Simulation summary

When unstrained Ca2Sn (PbCl2 type, Pnma) is measured, the band gap is 0.9 eV. cubic Ca2Sn in Fm-3m (+1% uniaxial strain along [001]) was studied in PBEsol, where its calculated energy gap equals 0.6 eV.

ScTiCu4Ga2 in P4/mmm was studied in r2SCAN, where its 4s-projected electron count per Ga site in the occupied bands equals 1.2, its barycentre of the filled part of the Ga 4s band referenced to the Fermi energy equals -7.47 eV, its 4p-projected electron count per Ga site in the occupied bands equals 3.0 and its barycentre of the filled part of the Ga 4p band referenced to the Fermi energy equals -3.47 eV.

TlCeZnTe3 in Cmcm was studied in HSE06, where its calculated direct band gap equals 2.24 eV.

TiTaN3 in C2/m was studied in r2SCAN, where its formation enthalpy equals -1.4 eV/atom.

Within r2SCAN+rVV10 with HSE06 band edges, Fd-3m MgIn2S4(100) on F-43m ZnS(100) is found to have a band offset VBM(MgIn2S4) − VBM(ZnS) of -0.0949 eV and a band offset CBM(MgIn2S4) − CBM(ZnS) of -0.772 eV.

Within r2SCAN, Ti3Ru4Al in Pmmm is found to have a cell volume per atom of 14 A^3/atom.

Zr7Te in Fm-3m was studied in r2SCAN, where its density of states at the Fermi energy equals 0.98 per eV per atom.

Within r2SCAN, Zr2MnSi2 in P4/mbm is found to have a density of states at the Fermi energy of 0.55 per eV per atom.

Sc4AsTeSe3 in P1 (Cm order) was studied in r2SCAN, where its a equals 5.617 Å, its b-axis lattice constant equals 6.726 Å, its lattice parameter c equals 6.782 Å, its volumetric mass density equals 4.851 g/cc and its mean distance to the closest neighbouring atom equals 2.666 Å.

Within r2SCAN, PtTeSe in Pmn21 is found to have a cell volume per atom of 23 A^3/atom.

Within r2SCAN and r2SCAN+rVV10, ordered Ga0.5Al0.5Sb in P-4m2 is found to have a largest linear electro-optic coefficient of 3.91 pm/V, a largest EO figure of merit n³r of 170 pm/V and a largest electro-optic n³r normalised to the permittivity along the field of 12.5 pm/V.

Within r2SCAN, ZrSiO4 in I41/amd is found to have a highest polar longitudinal optical phonon frequency of 1100 cm⁻¹.

Ca3As2 in R-3c was studied in r2SCAN+rVV10, where its ⟨q_Bader⟩(Ca) equals 1.42 e and its ⟨q_Bader⟩(As) equals -2.13 e.

SnF2 in P42/mnm was studied in r2SCAN, where its VB1–VB2 splitting equals 1.39 eV.

Within r2SCAN and r2SCAN+rVV10, GaAlSe3 in Cc is found to have a static dielectric constant ε0 of 9.

Within r2SCAN, Zr3Al3N in Fd-3m is found to have a magnitude of e²qQ/h at the N site of 0.168 MHz and a highest N NQR frequency of 0.126 MHz.

Ni2ZnGa in Fm-3m was studied in r2SCAN, where its imaginary dielectric function ε2 (interband only) at 3 eV equals 5.7 and its imaginary dielectric function ε2 (interband only) at 5 eV equals 6.5.

CoV2Te6 in C2/m was studied in r2SCAN+rVV10, where its cobalt 3d density of states at the Fermi energy per eV per cobalt atom equals 0.44, its vanadium 3d density of states at the Fermi energy per eV per vanadium atom equals 0.95, its tellurium 5s density of states at the Fermi energy per eV per tellurium atom equals 0.008 and its tellurium 5p density of states at the Fermi energy per eV per tellurium atom equals 0.32.

Within r2SCAN, AgBiCr2O8 in I-4 is found to have a 3d-projected electron count per Cr site in the occupied bands of 3.9, a Cr 3d-band center vs. VBM (occupied states) of -4.37 eV, a 2p-projected electron count per O site in the occupied bands of 4.7 and an O 2p-band center vs. VBM (occupied states) of -3.04 eV.

Within r2SCAN, SrBi2O4 in I41 is found to have a magnitude of e²qQ/h at the Bi site of 588 MHz and a highest Bi NQR frequency of 97.7 MHz.

MoTe4Br in P-1 was studied in r2SCAN+rVV10, where its DOS effective mass m*_DOS (holes) equals 1.7 mₑ, its valence-band effective DOS at 300 K equals 5.6e+19 cm⁻³ and its VB1–VB2 splitting equals 0.26 eV.

Ba6Sb2AsBr3 in C2/m was studied in r2SCAN+rVV10, where its energy above hull (E_hull) equals 23 meV/atom, its E_coh equals 4.03 eV/atom, its volumetric mass density equals 4.73 g/cc and its E_form (SOC) equals -1.822 eV/atom.

RbAgCdS2 in Cmme was studied in r2SCAN+rVV10, where its VB1–VB2 splitting equals 0.36 eV.

Ba3Ni2Sb4 in C2/m was studied in r2SCAN+rVV10, where its elastic stiffness constant C46 equals 6.2 GPa.